Calculated properties

Within r²SCAN+U, NaCrU2O8 in Cmmm is found to have a net magnetic moment of 3.0 μB per formula unit. Within r2SCAN, GaAlN2 in P3m1 is found to have a net magnetic moment of 0.00 μB per formula unit. CrRu2Ga in Fm-3m was studied in r²SCAN-L (remark: other calculations of this phase find no net moment), where its net magnetic moment equals 1.24 μB per formula unit. cupric sulfate in I-4 was studied in r2SCAN (remark: another spin order may be lower), where its net magnetic moment equals 1.00 μB per formula unit. Within r2SCAN, NbRuIn2Sn3 in Cm is found to have a net magnetic moment of 0.00 μB per formula unit. Within r2SCAN, Sr6GaGe in R-3 is found to have a net magnetic moment of 0.00 μB per formula unit. Sc3Zn3N in Fd-3m was studied in r2SCAN, where its net magnetic moment equals 0.00 μB per formula unit. chromous fluoride in P21/c was studied in r²SCAN+D4, where its net magnetic moment equals 4.00 μB per formula unit.